First-principles data

| crystal | symmetry | theory | remark | result |
|---|---|---|---|---|
| PdSe2 | P63/mmc | vdW-DF-C09 | - | cell volume 121.8 Å³; number of formula units Z 2 |
| CsRbSnF6 | #156 | PET-MAD-S 1.6 (machine-learned potential) | - | cell volume (9 atoms) 162.5 Å³ |
| KScSe2 | P3m1 | DFT-r2SCAN | - | cell volume (4 atoms) 114.8 Å³ |
| Pb2CdSeTe2 | #44 | DFT-PBEsol | - | cell volume 354.2 Å³; number of atoms in the cell 12 |
| Ge2H2Cl4 | #14 | r2SCAN+rVV10 | - | cell volume 366.8 Å³; number of formula units Z 2 |
| BaY2FeO6 | #148 | DFT-r2SCAN | - | cell volume (hexagonal axes, 30 atoms) 444.6 Å³ |
| W3Cu2 | #139 | DFT (LDA) | - | cell volume 137.5 Å³; number of atoms in the cell 10 |
| MgPb2SnTeS3 | #6 | r2SCAN+rVV10 | - | cell volume 209.4 Å³; number of atoms in the cell 8; volume per atom 26.17 Å³ |
| TiMo5 | #164 | AM05 | - | cell volume (Z = 1) 91.20 Å³ |
| Ti2MoAl2 | #2 | PET-OMAD-S (machine-learned potential) | - | cell volume (5 atoms) 77.92 Å³ |
| Sc6As5Se | C2/m | DFT-r2SCAN | - | cell volume (24 atoms) 491.5 Å³ |
| gray Se | - | DFT-PBE | - | cell volume 88.80 Å³; number of atoms in the cell 3; volume per atom 29.60 Å³ |
| Y3Au2 | #127 | DFT-r2SCAN | - | cell volume (10 atoms) 253.3 Å³; volume per atom 25.33 Å³ |
| TaNbO5 | #8 | PBE+D3 | - | cell volume 196.6 Å³; number of atoms in the cell 14; volume per atom 14.04 Å³ |
| KTa(PO4)2 | C2/m | r2SCAN+rVV10 | - | cell volume 346.6 Å³; number of formula units Z 2 |
| Ga4N3Sb | #156 | DFT-PBEsol | - | cell volume (8 atoms) 121.4 Å³ |
| Pb3Y2MoO9 | #164 | DFT-PBEsol | - | cell volume 222.6 Å³; number of atoms in the cell 15 |
| ordered Cd0.75Zn0.25S0.5Te0.5 | #156 | Stillinger-Weber (force field) | - | cell volume 222.3 Å³; number of atoms in the cell 8; volume per atom 27.79 Å³ |
| Cr4Ga | #166 | DFT-r2SCAN | - | cell volume (hexagonal axes) 198.0 Å³; number of atoms in the cell 15 |
| TiCuAuGa | F-43m | DFT-r2SCAN | - | cell volume (16 atoms) 240.3 Å³ |
| LiCuMgF6 | #102 | DFT-r2SCAN | - | cell volume 187.0 Å³; number of formula units Z 2 |
| AuSbSe2 | #166 | DFT-HSE06 | - | cell volume (hexagonal axes) 366.2 Å³; number of atoms in the cell 12 |
| Cu2In2Te3S | C2 | r2SCAN+rVV10 | - | cell volume 437.6 Å³; number of formula units Z 2; volume per atom 27.35 Å³ |
| Ge3Si11 | #160 | PET-OMat-S (machine-learned potential) | - | cell volume (hexagonal axes) 883.1 Å³; number of formula units Z 3 |
| Fe3Mn2Pt4Ni3 | #10 | DFT-PBEsol | not the ground state | cell volume 151.8 Å³; number of atoms in the cell 12 |
| Ir2FeSn | #225 | PET-OMat-S (machine-learned potential) | - | cell volume 250.1 Å³; number of formula units Z 4 |
| SiO2 | #119 | non-SCC DFTB (tight binding) | - | cell volume 597.5 Å³; number of formula units Z 10 |
| BSi2As | I-42d | MACE-MPA-0 (machine-learned potential) | - | cell volume 258.1 Å³; number of formula units Z 4 |
| CsGa3As2Se2 | #119 | r2SCAN+rVV10 | - | cell volume 413.9 Å³; number of atoms in the cell 16; volume per atom 25.87 Å³ |
| ZrSe3 | #11 | LAK | - | cell volume (Z = 2) 208.2 Å³; volume per atom 26.02 Å³ |
| La4Al3O10 | #139 | DFT-PBEsol | - | cell volume (Z = 2) 390.3 Å³ |
| Ta3TiW4 | #65 | DFT-r2SCAN | - | cell volume (Z = 2) 265.5 Å³; volume per atom 16.59 Å³ |